crystal & symmetry & case & method & remark & magnetic moment [Bohr magnetons per atom] \\
\hline
AgNiPS₄ & P4₂/mbc & - & r2SCAN+rVV10 & - & 0.00 \\
KGdTe₂ & R-3m & (11-20) slab, 8.9-Å-thick slab & r²SCAN & - & 1.75 \\
TiVO₄ & Pnc2 & - & LDA & - & 0.17 \\
Fe2PaVO8 & I-4m2 & - & r2SCAN+U & - & 0.00 \\
Ti4RhAg & - & (110) film, about 8 Å thick, with Au for the outermost Rh & HSE & - & 0.33 \\
Sr₂RuAlO₆ & Fm-3m & - & GGA-PBEsol & not the ground state & 0.24 \\
TlCrSnBr6 & P312 & - & r2SCAN+U+rVV10 & - & 0.00 \\
Ir₃Co₄ & R3m & -2% [1-100] uniaxial strain & r²SCAN & - & 1.17 \\